* Hf2TaNbC4 (P2/m), on the lattice of Ti2TaNbC4: r²SCAN electron-phonon coupling parameter 0.484, mean free path of electrons at 300 K 8.390 nm
* α-quartz GeO2 (P3121), Si on Ge's site next to a vacancy of Ge: r²SCAN (remark: Si_Ge–v_Ge(0) has rearranged away from the named sites; the host may rearrange around Si_Ge–v_Ge(0); Si_Ge–v_Ge can rearrange into a lower defect; v_Ge can rearrange into a lower defect) complex binding energy for Si$_{Ge}^{×}$ + Vac$_{Ge}^{×}$ -> (Si$_{Ge}$-Vac$_{Ge}$)$^{×}$ (> 0 is attractive) 0.35 eV